Computed values

RbBrF$_{2}$ in R$\bar{3}$m; SevenNet-l3i5 (machine-learned potential) (remark: doubtful: it relaxed to a cell whose proportions differ from the given one's by over 8%); softest optical mode frequency at q = 0 (negative if unstable) 56.15 cm-1
Sc$_{2}$As in P4/nmm; HSE; softest optical mode frequency at q = 0 (negative if unstable) 125.2 cm-1
CoZn$_{2}$Al$_{6}$ in P$\bar{6}$2m; SevenNet-0 (machine-learned potential) (remark: doubtful: it relaxed to a cell whose proportions differ from the given one's by over 8%); softest optical mode frequency at q = 0 (negative if unstable) 66.19 cm-1
hcp Ir in P63/mmc, +2.4% biaxial strain in the (11-20) plane; GGA-PBEsol; softest optical mode frequency at q = 0 (negative if unstable) 111.8 cm-1
Ca$_{3}$Ag$_{2}$Zn$_{2}$P$_{4}$ in P$\bar{3}$m1; GGA-PBEsol; softest optical mode frequency at q = 0 (negative if unstable) 55.61 cm-1
Cu$_{2}$Al$_{3}$ in P$\bar{3}$m1, +1% uniaxial strain parallel to [11$\bar{2}$0]; PET-MAD-S 1.6 (machine-learned potential); softest optical mode frequency at q = 0 (negative if unstable) 121.2 cm-1
La$_{2}$Pt$_{2}$O$_{3}$N in Fmmm; r²SCAN; softest optical mode frequency at q = 0 (negative if unstable) -416.6 cm-1
Co$_{2}$Nb$_{3}$Ge$_{4}$ in C2/m; GGA-PBEsol; softest optical mode frequency at q = 0 (negative if unstable) 64.13 cm-1
RbMgSbI$_{6}$ in P312, under 4 GPa; GGA-PBEsol; softest optical mode frequency at q = 0 (negative if unstable) -30.02 cm-1; mean electronic dielectric constant ε$_{∞}$ 5.599; mean long-wavelength refractive index 2.366; birefringence Δn (n$_{e}$ − n$_{o}$) -0.115
CdHgSeTe in Pm, +0.8% uniaxial strain parallel to [001]; N12; softest optical mode frequency at q = 0 (negative if unstable) 23.69 cm-1
Zn$_{3}$GaAl in P6$_{3}$mc; PET-OMat-S (machine-learned potential); softest optical mode frequency at q = 0 (negative if unstable) 15.53 cm-1
LiTi$_{2}$As$_{3}$ in P$\bar{4}$m2; GGA-PBEsol; softest optical mode frequency at q = 0 (negative if unstable) 78.83 cm-1
ZrHfNbN$_{3}$ in P3m1, -1.5% biaxial strain parallel to (0001); HSE; softest optical mode frequency at q = 0 (negative if unstable) 126.5 cm-1
CdZnO$_{2}$ in P6$_{3}$/mmc; PBEsol+U; softest optical mode frequency at q = 0 (negative if unstable) -29.22 cm-1
Ti$_{2}$WB$_{6}$ in R$\bar{3}$m; r²SCAN; softest optical mode frequency at q = 0 (negative if unstable) 205.0 cm-1
Sr$_{2}$Mg$_{2}$PdPtSi$_{4}$ in C222, +2.25% biaxial strain parallel to (100); HSE; softest optical mode frequency at q = 0 (negative if unstable) 66.90 cm-1
Sc$_{2}$PdCu in P4/mmm; MACE-MPA-0 (machine-learned potential); softest optical mode frequency at q = 0 (negative if unstable) 93.91 cm-1
Ta$_{2}$WNi in P4/mmm; r²SCAN; softest optical mode frequency at q = 0 (negative if unstable) 92.46 cm-1
Ba$_{2}$ZrTiS$_{6}$ in Fm$\bar{3}$m; GGA-PBEsol; softest optical mode frequency at q = 0 (negative if unstable) -85.77 cm-1
Ca$_{2}$CuO$_{4}$ in I4/mmm; MACE-MPA-0 (machine-learned potential); softest optical mode frequency at q = 0 (negative if unstable) 103.2 cm-1
K$_{2}$SeS in P6$_{3}$mc, +1.5% biaxial strain parallel to (0001); r²SCAN; softest optical mode frequency at q = 0 (negative if unstable) 44.27 cm-1; mean electronic dielectric constant ε$_{∞}$ 3.361; mean long-wavelength refractive index 1.833
KNaTiF6 in P312, +3% biaxial strain in the (10-10) plane; r²SCAN; softest optical mode frequency at q = 0 (negative if unstable) 62.33 cm-1; mean electronic dielectric constant ε$_{∞}$ 1.935; mean long-wavelength refractive index 1.391
BaSr$_{5}$SSe$_{3}$Te$_{2}$ in Cm, -0.8% uniaxial strain parallel to [100]; GGA-PBEsol; softest optical mode frequency at q = 0 (negative if unstable) 48.22 cm-1
LaZnAl in Imm2, -1% biaxial strain parallel to (001); SevenNet-0 (machine-learned potential); softest optical mode frequency at q = 0 (negative if unstable) 39.15 cm-1
AlBN$_{2}$ in R3m, under 4.5 GPa; r²SCAN; softest optical mode frequency at q = 0 (negative if unstable) 317.2 cm-1; average lattice thermal conductivity at 300 K 32.62 W/m-K; phonon thermal conductivity κ$_{ph}$ in the plane normal to c at 300 K 27.09 W/m-K; direction-averaged lattice contribution to the thermal conductivity at 300 K with every element isotopically pure 33.04 W/m-K
TiZrSnS6 in Cm, +0.8% biaxial strain in the (001) plane; MACE-MPA-0+D3(BJ) (machine-learned potential); softest optical mode frequency at q = 0 (negative if unstable) -64.58 cm-1
Y$_{3}$NiZn$_{2}$Al$_{3}$ in P$\bar{6}$2m; MACE-MPA-0 (machine-learned potential); softest optical mode frequency at q = 0 (negative if unstable) 101.7 cm-1
Cs2RbAsF6 in Fm-3m, +1.6% uniaxial strain along [110]; HSE; softest optical mode frequency at q = 0 (negative if unstable) -80.76 cm-1
Zn$_{7}$S$_{4}$TeSe$_{2}$ in Cm; HSE; softest optical mode frequency at q = 0 (negative if unstable) 42.62 cm-1
CS$_{2}$ in Pa$\bar{3}$; HSE06+D3; softest optical mode frequency at q = 0 (negative if unstable) 31.13 cm-1
Zr2Pt2GaSb in I-42d, +2.4% uniaxial strain along [110]; GGA-PBEsol; softest optical mode frequency at q = 0 (negative if unstable) 94.51 cm-1
In2TeS4 in C2/m; PET-MAD-S 1.6+D3(BJ) (machine-learned potential); softest optical mode frequency at q = 0 (negative if unstable) 24.94 cm-1